formula & symmetry & method & result \\
\hline
Ba4 Cd3 Nd2 Se10 & Cmc21, #36 & r²SCAN+rVV10 & conventional cell volume (76 atoms) 2268 Å³ \\
RbHgBr3 & Pm-3m & PBE & cell volume V 180.3 Å³; number of formula units Z 1 \\
HLuO2 & Pmn21 & PBE & unit cell volume (Z = 2) 89.32 Å³ \\
Cu3Au-type MnPt3 & - & r²SCAN & unit cell volume (Z = 1) 59.74 Å³ \\
B2 Co1 Fe1 & Imma, #74 & PBEsol & unit cell volume (Z = 4) 123.0 Å³; volume per atom 7.687 Å³ \\
Ag6 Mg1 Ta1 & P4/mmm, #123 & PBEsol & unit cell volume 136.4 Å³; number of atoms in the cell 8; volume per atom 17.05 Å³ \\
B4 Ba2 Ir5 & Fmmm, #69 & r²SCAN & cell volume 668.4 Å³; number of formula units Z 4 \\
Cr1 S2 & Pa-3, #205 & PBEsol & volume of the conventional unit cell 178.1 Å³; number of formula units Z 4 \\
Ga7 P6 Sb1 & R3m, #160 & r²SCAN & volume of the unit cell (hexagonal axes, 42 atoms) 897.6 Å³; volume per atom 21.37 Å³ \\
C3H7NO4 & Pna21, #33 & r²SCAN+rVV10 & unit cell volume 518.4 Å³; number of formula units Z 4 \\
Rh3 Si1 Ta1 & Pnma, #62 & r²SCAN & unit cell volume (Z = 4) 280.4 Å³ \\
KCu3S2 & C2/m & PBE+D3 & cell volume 410.6 Å³; number of atoms in the cell 24; volume per atom 17.11 Å³ \\
Ga2 S1 Te2 & Cc, #9 & PBEsol & conventional cell volume (Z = 4) 583.0 Å³ \\
Al1 As5 Ga1 In3 & R3m, #160 & PET-OMAD-S (machine-learned potential) & volume of the conventional unit cell (hexagonal axes) 781.6 Å³; number of formula units Z 3 \\
Al4 Co4 Ta1 Ti3 & Pmm2, #25 & PBEsol & unit cell volume 161.4 Å³; number of formula units Z 1 \\
Br8 Hg2 K2 Ni1 & C2/m, #12 & r²SCAN+rVV10 & conventional cell volume (Z = 2) 760.0 Å³; volume per atom 29.23 Å³ \\